UBr2Cl in Cmcm, No. 63 | HSE06 | theoretical band gap 1.82 eV
Cs2Np2O7 in C2/m, No. 12 | r2SCAN+U | mean Bader basin volume (Cs) 34.6 Å³ | mean Bader basin volume (Np) 14.8 Å³ | mean Bader basin volume (O) 16.3 Å³
BaP10 in Cmc21, No. 36 | HSE06 + SOC | undoped conductivity over relaxation time (a, 900 K) 7.9e-05 ×10¹⁸ per Ω m s | undoped conductivity over relaxation time (b, 900 K) 6.8e-05 ×10¹⁸ per Ω m s | undoped conductivity over relaxation time (c, 900 K) 7.5e-05 ×10¹⁸ per Ω m s
RbAcSnS4 in P21/m, No. 11 | r2SCAN+rVV10 shifted to the HSE06 gap | refractive index at long wavelengths 2.16 | electronic permittivity 4.65 | refractive index at 589 nm 2.24 | birefringence at long wavelengths 0.080 | birefringence at 589 nm 0.097 | Abbe number 17
TaTi2SiC4 in P3m1, -4.5% biaxial strain in the (10-10) plane, other dimensions held | HSE06 | density of states within about 0.2 eV of the Fermi level 0.185 states/eV per atom | energy relative to the unstrained cell 78.12 meV/atom | mean in-plane stress, positive in tension -24.09 GPa
YCu2Zn5 in Immm, No. 71 | r2SCAN | permittivity at 633 nm (ε1) -16 | permittivity at 633 nm (ε2) 12
β-Al1.25In0.5Ga0.25O3/β-Ga1.5Al0.5O3 on β-AlGaO3(010) | a dielectric-dependent hybrid + SOC (remark: this method failed a lab check: barrier for holes) | hole barrier from the first layer into the second -0.223 eV
HfMnZn17 in R3m, No. 160 | r2SCAN | plasma frequency 3.79 eV | rms Fermi velocity 6.06 ×10⁵ m/s | resistivity times mean free path 22.3 ×10⁻¹⁶ Ω m² | lowest plasma frequency 3.62 eV | highest plasma frequency 4.11 eV | resistivity times mean free path along best axis 20.0 ×10⁻¹⁶ Ω m²
Pm-3m Ni3Ge (110)/Fm-3m TiN (100) junction | r2SCAN+rVV10 | work of separation 2.88 J/m² | shortest distance across 1.85 Å | contact potential 1.50 eV
α-Ga4GeO8, chromium incorporated on the gallium sublattice (Cr_Ga), Wyckoff 4i, at 0.24 0 0.64 in direct coordinates | r2SCAN with HSE06 band edges (remark: further charges may be stable) | emission width at 300 K (electron capture at charge +1) 0.64 eV
W2Mo in Fmmm, (001) surface | r2SCAN | surface energy 3.29 J/m²
Mn2NiPd6 in Fmmm, No. 69 | r2SCAN | formation energy -0.29 eV per atom